Calculated properties

At the PET-OMAD-S (machine-learned potential) level, perovskite-type Rh$_{3}$LaB shows a unit-cell volume (Z = 1) of 76.10 Å³. According to r2SCAN, SnB5O7F3 (Cmc21) has a unit-cell volume (64 atoms) of 700.2 Å³. At the PBEsol level, Cu4Ga (I4/m) shows a unit cell volume (10 atoms) of 120.4 Å³. At the LDA level, wolframite-type MoMnO$_{4}$ shows a unit cell volume (12 atoms) of 114.1 Å³. According to PBE, orthorhombic PdPtSi$_{2}$ (Pmc2$_{1}$, no. 26) has a unit cell volume (Z = 2) of 122.2 Å³. At the MACE-MPA-0 (machine-learned potential) level, tetragonal Pb$_{2}$SrBaO$_{6}$ (P4/mmm, no. 123) shows a unit cell volume of 161.0 Å³, a number of formula units Z of 1 and a volume per atom of 16.10 Å³. According to r2SCAN, Ti3O (Immm) has a unit-cell volume of 108.5 Å³ and a number of formula units Z of 2. At the r2SCAN+rVV10 level, Fr2LiTl3Cl6 (Amm2) shows a unit-cell volume (Z = 2) of 852.8 Å³ and a volume per atom of 35.53 Å³. At the PET-MAD-S 1.6+D3(BJ) (machine-learned potential) level, In4P2AsSb (Pmm2) shows a unit cell volume (8 atoms) of 224.5 Å³. According to r2SCAN+U, cubic MoLiCs$_{2}$F$_{6}$ (Fm-3m, no. 225) has a unit cell volume of 648.0 Å³, a number of atoms in the cell of 40 and a volume per atom of 16.20 Å³. According to PBEsol+U, tetragonal FeTlRb$_{2}$O$_{4}$ (I-4, no. 82) (remark: not the ground state) has a unit cell volume of 295.3 Å³ and a number of formula units Z of 2. At the PBEsol level, cubic InCu$_{4}$Sc (F-43m, no. 216) shows a cell volume V of 339.1 Å³ and a number of formula units Z of 4. According to r2SCAN+rVV10, Pd3BrCl5 (P-1) has a cell volume of 424.6 Å³, a number of atoms in the cell of 18 and a volume per atom of 23.59 Å³. At the HSE06 level, ZnAl2SnN4 (I-4) shows a unit cell volume (16 atoms) of 188.5 Å³. At the MS0 level, Hf3VSi2 (Cmmm) shows a unit cell volume of 203.4 Å³ and a number of formula units Z of 2. According to PET-OMat-S (machine-learned potential), Zn3HfTi2N6 (C2/m) has a unit cell volume of 258.7 Å³ and a number of atoms in the cell of 24. At the PBEsol level, YScIn2O6 (R3) shows a cell volume (hexagonal axes, Z = 3) of 385.3 Å³. At the r2SCAN level, KPtO3 (R-3) shows a unit cell volume (hexagonal axes) of 445.2 Å³ and a number of atoms in the cell of 30. According to r2SCAN, tetragonal YBa$_{2}$O$_{3}$F (P4/nmm, no. 129) has a unit cell volume (Z = 2) of 260.5 Å³ and a volume per atom of 18.61 Å³. At the HSE06 level, cubic CoCrTa$_{2}$ (Fm-3m, no. 225) shows a unit cell volume (Z = 4) of 233.8 Å³. At the r2SCAN level, monoclinic TiLi$_{2}$Na$_{2}$O$_{4}$ (C2/m, no. 12) shows a conventional cell volume of 195.7 Å³ and a number of formula units Z of 2. According to r2SCAN, tetragonal Cu$_{9}$Mn$_{2}$Sb (P4/mmm, no. 123) has a unit cell volume (12 atoms) of 158.5 Å³. At the r2SCAN+U level, K2MnCl2F4 (I4/mmm) shows a volume of the unit cell of 380.7 Å³ and a number of formula units Z of 2. At the r2SCAN+SOC level, δ-YH$_{2}$ shows a volume of the unit cell of 140.7 Å³ and a number of formula units Z of 4. According to PBEsol, tetragonal TbOF (P4/nmm, no. 129) has a unit cell volume (Z = 2) of 70.05 Å³. According to PET-MAD-S 1.6 (machine-learned potential), hexagonal AgYO$_{2}$ (P6$_{3}$/mmc, no. 194) has a cell volume of 131.9 Å³ and a number of atoms in the cell of 8. At the PET-MAD-S 1.6 (machine-learned potential) level, A7 Sb shows a unit cell volume (hexagonal axes) of 190.2 Å³ and a number of atoms in the cell of 6. According to r2SCAN+rVV10, monoclinic In$_{2}$MgS$_{4}$ (C2/m, no. 12) has a conventional cell volume of 302.3 Å³ and a number of atoms in the cell of 14. According to Stillinger-Weber (force field), cubic ordered HgTe$_{0.75}$Se$_{0.25}$ (P-43m, no. 215) has a unit cell volume (8 atoms) of 258.0 Å³. According to r2SCAN+rVV10, triclinic RuBiAgO$_{4}$ (P-1, no. 2) has a conventional cell volume (28 atoms) of 376.9 Å³. At the HSE06 level, trigonal InBO$_{3}$ (P-31c, no. 163) shows a cell volume V of 210.8 Å³, a number of atoms in the cell of 20 and a volume per atom of 10.54 Å³. According to PET-OMat-S (machine-learned potential), orthorhombic Zn$_{5}$NiPdSr (Imm2, no. 44) has a unit cell volume of 294.6 Å³ and a number of formula units Z of 2.